Calculated properties

With r2SCAN, we obtain for TaIr on ZnO(000-1) an interfacial energy σ of 1.59 J m⁻².
With r2SCAN+rVV10, we obtain for RbGeSbSe3 [P21/m] an energy above the hull (EAH) of 54 meV atom⁻¹, a cohesive energy per atom of 3.23 eV atom⁻¹, a mass per unit volume of 4.72 g/cc and a formation energy E_f calculated with spin–orbit coupling (SOC) of -0.589 eV atom⁻¹.
With r2SCAN, we obtain for orthorhombic copper germanide an a-axis CTE at 300 K of 15.3 ×10⁻⁶ K⁻¹, a thermal expansion coefficient along the b axis at 300 K of 21.0 ×10⁻⁶ K⁻¹ and an axial thermal expansivity αc at 300 K of 20.0 ×10⁻⁶ K⁻¹.
Calculations on Hf at the Mo position in D019 MoCo3 (1 in 6) with LDA yield a near-Fermi-level density of states (DOS, window half-width ≈ 0.4 eV) of 1.013 states/eV per atom, a total magnetic moment per cell of 0.006 Bohr magnetons and a largest single-site spin moment (m_max) of 0.001 Bohr magnetons.
With r2SCAN, we obtain for WIr3Ga2 [No. 123] a 5d orbital population per W atom (occupied states) of 4.8, an occupied W 5d band center relative to the Fermi level of -3.51 eV, a 5d orbital population per Ir atom (occupied states) of 8.0, an occupied Ir 5d band center relative to the Fermi level of -3.53 eV, a 4s orbital population per Ga atom (occupied states) of 1.0 and an occupied Ga 4s band center relative to the Fermi level of -8.47 eV.
With r2SCAN + SOC, we obtain for electron transport in Zr2Pt2AlSb [No. 122] (remark: The undoped crystal's own electrons and holes change the coefficient by 10 μV/K or more up to 10¹⁸ per cm³ at 900 K, and the second set's often at heavier doping and lower temperature too. Those values hang on the gap, and on giving electrons and holes the same relaxation time. HSE06 gives these bands a gap of 1.33 eV) an absolute Seebeck coefficient S(T = 900 K) at doping level N = 1e+18 cm⁻³ of -632 uV/K, an absolute Seebeck coefficient S(T = 900 K) at doping level N = 1e+19 cm⁻³ of -544 uV/K, an absolute Seebeck coefficient S(T = 900 K) at doping level N = 1e+20 cm⁻³ of -349 uV/K and an absolute Seebeck coefficient S(T = 900 K) at doping level N = 1e+21 cm⁻³ of -167 uV/K.
With r2SCAN, we obtain for ordered Hf0.75Zr0.25 [No. 44] a single-crystal elastic constant C11 of 183 GPa, a single-crystal elastic constant C12 of 65.0 GPa, a single-crystal elastic constant C13 of 70.0 GPa, a single-crystal elastic constant C22 of 193 GPa, a single-crystal elastic constant C23 of 65.2 GPa and a single-crystal elastic constant C33 of 182 GPa.
Calculations on ZnIn2SnP4 [No. 121] with PBEsol (remark: doubtful) yield a mean electronic dielectric constant ε∞ of 12.09, a lattice thermal conductivity (κxx + κyy + κzz)/3 at 300 K of 38.92 W m-1 K-1, a phonon thermal conductivity perpendicular to the c-axis at 300 K of 38.87 W m-1 K-1, a lattice thermal conductivity κL along c at 300 K of 39.03 W m-1 K-1, an average lattice thermal conductivity of the isotopically pure crystal at 300 K of 41.55 W m-1 K-1 and an isotropically averaged refractive index n(λ → ∞) of 3.477.
With r2SCAN, we obtain for Fe3Rh4Ga [No. 123] a DOS(EF) of 0.64 per eV per atom.
Calculations on Zr3InN [No. 2] with r2SCAN yield a DOS(EF) of 0.47 per eV per atom.
Calculations on Nb at the Zr position in SrZr(PO4)2 [No. 2] with r2SCAN with HSE06 band edges yield an unpaired electron number in the q = +1 state of 0.00, an unpaired electron number in the q = 0 state of 1 and an unpaired electron number in the q = -1 state of 2.
With SevenNet-0 (machine-learned potential), we obtain for Na2HgBi [No. 63] (remark: doubtful: it relaxed to a cell whose proportions differ from the given one's by over 8%) a G_VRH of 5.93 GPa, a Young's modulus (Voigt–Reuss–Hill average) of 15.85 GPa, a Hill-averaged Poisson ratio of 0.336, a longitudinal wave velocity of the polycrystalline aggregate of 1.964 km s⁻¹, a speed of sound (shear waves, polycrystal) of 0.975 km s⁻¹ and a Debye characteristic temperature from elastic data of 104.5 K.